Calculated properties

- AgC2N3 (Cmcm): rev-vdW-DF2 (remark: doubtful: two programs disagree under rev-vdW-DF2) cell volume 341.1 Å³, number of formula units Z 4, volume per atom 14.21 Å³
- Ru2Ir2Co (Immm): r²SCAN volume of the conventional unit cell (10 atoms) 133.3 Å³
- B3N2As (P3m1): GFN1-xTB (tight binding) unit cell volume (Z = 1) 50.23 Å³
- Sr2HfZrO6 (Fm-3m): r²SCAN unit-cell volume 564.7 Å³, number of formula units Z 4
- Zr4Ni5Pt3Sn4 (P-43m): PET-OMat-S (machine-learned potential) cell volume V (16 atoms) 269.2 Å³
- GeSi5C6 (P31m): GGA-PBEsol conventional cell volume (Z = 1) 127.0 Å³, volume per atom 10.59 Å³
- beta-Sn (I41/amd): GGA-PBEsol unit cell volume (4 atoms) 107.5 Å³
- Ta2NbIn (P4/mmm): MACE-MPA-0 (machine-learned potential) cell volume V (4 atoms) 75.70 Å³
- Cd2Sn2Sb3P (C2): r2SCANh unit-cell volume (16 atoms) 512.8 Å³
- Hg2GeSe4 (I-4): r²SCAN unit cell volume (Z = 2) 380.9 Å³
- Ga2Al4O9 (P-3c1): r²SCAN cell volume 266.4 Å³, number of atoms in the cell 30, volume per atom 8.880 Å³
- C15 Laves phase BaPd2: GGA-PBE volume of the conventional unit cell (24 atoms) 531.3 Å³